DFT results

MgCd2Hg2Se5 (I-4m2, no. 119)
functional: PBEsol
volume of the unit cell: 560.0 Å³
number of formula units Z: 2

NaCl-type cesium fluoride
functional: PBE
volume of the conventional unit cell (8 atoms): 227.9 Å³

Ru3Zn (P-6m2, no. 187)
functional: r2SCAN
volume of the unit cell (4 atoms): 54.32 Å³
volume per atom: 13.58 Å³

CdCuSb (F-43m)
functional: LDA
volume of the conventional unit cell (Z = 4): 236.0 Å³